DFT results

[r²SCAN+rVV10] AgSr3N [Pm-3m]: ΔE_hull = 80 meV/atom, cohesive energy = 3.22 eV per atom, N(EF) = 0.53 per eV per atom, γ_band = 6.25 mJ/(mol K²), mass density = 4.56 g/cc
[r2SCAN meta-GGA] BaCu3 [Pmmn]: ΔE_hull = 13 meV/atom, cohesive energy = 3.44 eV per atom, N(EF) = 0.40 per eV per atom, γ_band = 3.80 mJ/(mol K²), mass density = 6.40 g/cc
[r2SCAN meta-GGA] ZnTiZr2C [P4/mmm]: ΔE_hull = 73 meV/atom, cohesive energy = 5.55 eV per atom, N(EF) = 0.33 per eV per atom, γ_band = 3.90 mJ/(mol K²), mass density = 6.01 g/cc
[r2SCAN meta-GGA] PtFe2 [C2/m]: ΔE_hull = 53 meV/atom, cohesive energy = 5.20 eV per atom, N(EF) = 0.66 per eV per atom, γ_band = 4.65 mJ/(mol K²), mass density = 12.84 g/cc, formation energy per atom including spin-orbit coupling = -0.189 eV per atom